* hexagonal BiPbRb (space group P6_3mc, no. 186): GGA-PBEsol minimum optical phonon frequency ω_min at the Γ point (imaginary modes negative) 21.09 cm-1
* hexagonal ordered In0.5Ga0.5S0.5Se0.5 (space group P6_3mc, no. 186): MACE-MPA-0+D3(BJ) (machine-learned potential) minimum optical phonon frequency ω_min at the Γ point (imaginary modes negative) 20.21 cm-1
* MgAgSn2 (space group P4/mmm): PET-OMAD-S (machine-learned potential) minimum optical phonon frequency ω_min at the Γ point (imaginary modes negative) 33.59 cm-1
* tetragonal CFe2 (space group I4/mcm, no. 140), at the lattice parameters of Fe2B: SevenNet-l3i5 (machine-learned potential) minimum optical phonon frequency ω_min at the Γ point (imaginary modes negative) -503.4 cm-1
* In4N3As (space group Pm): GFN1-xTB (tight binding) minimum optical phonon frequency ω_min at the Γ point (imaginary modes negative) 18.18 cm-1
* Zr3Pd4As4 (space group I-42m), on the lattice of Zr3Pd4Sb4: PET-OMAD-S (machine-learned potential) minimum optical phonon frequency ω_min at the Γ point (imaginary modes negative) 68.84 cm-1
* tetragonal NiRh2V (space group P4/mmm, no. 123): r²SCAN minimum optical phonon frequency ω_min at the Γ point (imaginary modes negative) 133.8 cm-1
* BaTiAs2O8 (space group P-3): SevenNet-0 (machine-learned potential) minimum optical phonon frequency ω_min at the Γ point (imaginary modes negative) 59.69 cm-1
* AgGa2AsSe2 (space group I-4m2): GGA-PBEsol minimum optical phonon frequency ω_min at the Γ point (imaginary modes negative) 35.80 cm-1, mean phonon thermal conductivity κ_ph at a temperature of 300 K 2.510 W m-1 K-1, phonon thermal conductivity perpendicular to the c-axis at 300 K 3.119 W m-1 K-1, average lattice thermal conductivity of the isotopically pure crystal at 300 K 2.530 W m-1 K-1
* trigonal Ga3Pd2 (space group P-3m1, no. 164): MACE-MPA-0 (machine-learned potential) minimum optical phonon frequency ω_min at the Γ point (imaginary modes negative) 82.60 cm-1
* tetragonal ordered TiSi0.5Sn0.5 (space group I-4m2, no. 119), at the lattice parameters of Ti2AlSn: PET-OMat-S (machine-learned potential) minimum optical phonon frequency ω_min at the Γ point (imaginary modes negative) 101.8 cm-1
* Pt4In3Tl (space group Fmmm): PET-OMAD-S (machine-learned potential) (remark: doubtful: it relaxed to a cell whose proportions differ from the given one's by over 8%) minimum optical phonon frequency ω_min at the Γ point (imaginary modes negative) 44.55 cm-1
* cubic Al3Ti, under +4.5% shear between [110] and [001]: HSE minimum optical phonon frequency ω_min at the Γ point (imaginary modes negative) 259.4 cm-1
* orthorhombic Cd5Pt (space group Cmmm, no. 65): HSE minimum optical phonon frequency ω_min at the Γ point (imaginary modes negative) 63.85 cm-1
* tetragonal AsTi2 (space group P4/nmm, no. 129): HSE minimum optical phonon frequency ω_min at the Γ point (imaginary modes negative) -65.17 cm-1
* tetragonal HfSbTi (space group I4/mmm, no. 139): HSE minimum optical phonon frequency ω_min at the Γ point (imaginary modes negative) 80.64 cm-1